3C-SiC(100) covered by HfN / DFT (r2SCAN) / interfacial energy σ 0.66 J/m2
diamond(111) covered by ErAs / DFT (r2SCAN) / interfacial energy σ 3.29 J/m2
GaN(000-1) covered by ZrZn2 / DFT (r2SCAN) / interfacial energy σ 0.02 J/m2
In2AsP(001) covered by WIr / DFT (r2SCAN) / interfacial energy σ 1.13 J/m2
AlN(10-10) covered by TiRe / DFT (r2SCAN) / interfacial energy σ 2.00 J/m2
InGaP2(001) covered by Hf5Ga3 / DFT (r2SCAN) / interfacial energy σ -0.52 J/m2
6H-SiC(0001) covered by YNi3 / DFT (r2SCAN) / interfacial energy σ 1.09 J/m2
SiGe(100) covered by HfGe / DFT (r2SCAN) / interfacial energy σ 1.36 J/m2
CdSe(0001) covered by Hf3Ge2 / DFT (r2SCAN) / interfacial energy σ 0.01 J/m2
Si(100) covered by EuSi2, with interfacial Sn / DFT (r2SCAN) / interfacial energy σ 1.14 J/m2
AlGaSb2(110) covered by NbB / DFT (r2SCAN) / interfacial energy σ 1.25 J/m2
CdZnTe2(110) covered by Rh / DFT (r2SCAN) / interfacial energy σ 0.83 J/m2
AlSb(110) covered by Ta / DFT (r2SCAN) / interfacial energy σ 0.89 J/m2
CdSe(000-1) covered by WSi2 / DFT (r2SCAN) / interfacial energy σ 1.88 J/m2
ZnTe(001) covered by Ti2Ga3 / DFT (r2SCAN) / interfacial energy σ 0.92 J/m2
SiGe(100) covered by Zr5Si3 / DFT (r2SCAN) / interfacial energy σ 0.83 J/m2
diamond(100) covered by Au5Sn / DFT (r2SCAN) / interfacial energy σ 3.83 J/m2
β-Ga2O3(100) covered by Ni2Ge / DFT (r2SCAN) / interfacial energy σ 1.83 J/m2
Zn on 3C-SiC(001) / DFT (r2SCAN) / interfacial energy σ 1.84 J/m2
AlSb(110) covered by Ti5Si3 / DFT (r2SCAN) / interfacial energy σ 1.10 J/m2
β-Ga2O3(001) covered by CrP2 / DFT (r2SCAN) / interfacial energy σ 1.13 J/m2
O-terminated diamond(111) covered by Mg / DFT (r2SCAN) / interfacial energy σ -5.50 J/m2
Li on InAs(001) / DFT (r2SCAN) / interfacial energy σ -2.58 J/m2
LaIr2 on GaN(0001) / DFT (r2SCAN) / interfacial energy σ 1.83 J/m2
SiGe(110) covered by ScNi2Ga / DFT (r2SCAN) / interfacial energy σ 0.14 J/m2
F-terminated diamond(110) covered by TaNi2Ga / DFT (r2SCAN) / interfacial energy σ -2.93 J/m2
Si(111) covered by CoSi2, with interfacial O / DFT (r2SCAN) / interfacial energy σ -0.58 J/m2
InGaP2(001) covered by Ni3Si / DFT (r2SCAN) / interfacial energy σ 0.61 J/m2
GdB2 on Si(111) / DFT (r2SCAN) / interfacial energy σ 0.57 J/m2
β-Ga2O3(001) covered by TiSi2 / DFT (r2SCAN) / interfacial energy σ -0.59 J/m2
Si(111) covered by Mo5Si3, with interfacial P / DFT (r2SCAN) / interfacial energy σ 1.13 J/m2
Cd2SeTe(110) covered by TiGe2 / DFT (r2SCAN) / interfacial energy σ 0.89 J/m2